First-principles data

Cr3Mn4 (I4/mmm), (001) surface, 9.7 Å film / PBEsol+DMFT / electronic heat capacity coefficient γ 34.503 mJ/(mol K²)